Calculated properties

Mg$_{6}$NiAg$_{2}$ [P-62m, #189]; r2SCAN; abs. cross section per particle volume (small sphere in water, 400–700 nm): 11 μm²/μm³; abs. cross section per particle volume (small sphere in water, 700–1350 nm): 3.0 μm²/μm³
La$_{2}$Ir$_{4}$InSn$_{3}$ [P-4m2, #115]; r2SCAN; abs. cross section per particle volume (small sphere in water, 400–700 nm): 17 μm²/μm³; abs. cross section per particle volume (small sphere in water, 700–1350 nm): 6.1 μm²/μm³
MgZn$_{2}$Cr$_{3}$O$_{8}$ [R-3m, #166]; r²SCAN+U; abs. cross section per particle volume (small sphere in water, 400–700 nm): 1.2 μm²/μm³; abs. cross section per particle volume (small sphere in water, 700–1350 nm): 2.6 μm²/μm³
LaNi$_{2}$Au [Pmma, #51]; r2SCAN; abs. cross section per particle volume (small sphere in water, 400–700 nm): 18 μm²/μm³; abs. cross section per particle volume (small sphere in water, 700–1350 nm): 5.6 μm²/μm³
YFePd$_{6}$ [P4/mmm, #123]; r2SCAN; abs. cross section per particle volume (small sphere in water, 400–700 nm): 11 μm²/μm³; abs. cross section per particle volume (small sphere in water, 700–1350 nm): 4.8 μm²/μm³
Dy6Ni2Ga [Immm]; r2SCAN; abs. cross section per particle volume (small sphere in water, 400–700 nm): 18 μm²/μm³; abs. cross section per particle volume (small sphere in water, 700–1350 nm): 5.0 μm²/μm³
ScPt3 [P63/mmc]; r2SCAN; abs. cross section per particle volume (small sphere in water, 400–700 nm): 8.5 μm²/μm³; abs. cross section per particle volume (small sphere in water, 700–1350 nm): 5.7 μm²/μm³
Mg$_{6}$AlSn [Amm2, #38]; r2SCAN; abs. cross section per particle volume (small sphere in water, 400–700 nm): 5.7 μm²/μm³; abs. cross section per particle volume (small sphere in water, 700–1350 nm): 1.5 μm²/μm³